Calculated properties

We ran DD-r2SCANH with spin-orbit coupling on MgCdGe2P4 in I-4 and found that its calculated energy gap is 2.24 eV.
When K2NaTlAs2 in Ibam is calculated with HSE06 hybrid DFT, the calculated energy gap is 0.96 eV.
We ran HSE06 hybrid DFT on ordered Cs1.5Na0.5S in P-4m2 and found that its calculated energy gap is 2.54 eV.
When a random substitutional alloy of Ca0.108Ba0.892O in Fm-3m is calculated with HSE06 hybrid DFT, the calculated energy gap is 3.45 eV.
We ran HSE06 hybrid DFT on the (010) surface of Pt3S4Te2 in C2/m (11.3 Å film) and found that its calculated energy gap is 0.00 eV.
When AlGa3SiO8 in Cm is calculated with DFT (PBEsol), the calculated energy gap is 2.98 eV.
We ran r2SCAN meta-GGA on TmCrB4 in Pbam (remark: 4f levels left out) and found that its calculated energy gap is 0.00 eV.
We ran HSE06 hybrid DFT on RbCa(NH2)3 in C2/c and found that its calculated energy gap is 3.47 eV.
We ran HSE06@PBE on ordered GaSe0.5S0.5 in R3m ((0001) plane strained biaxially by -1%) and found that its calculated energy gap is 2.18 eV.
When ScTe in P4/nmm is calculated with DFT (PBEsol), the calculated energy gap is 0.00 eV.
We ran HSE06 hybrid DFT on RbScZnBrCl5 in P1 and found that its calculated energy gap is 4.91 eV.
When InAsO4·H2O in P-1 is calculated with HSE06 hybrid DFT, the calculated energy gap is 4.36 eV.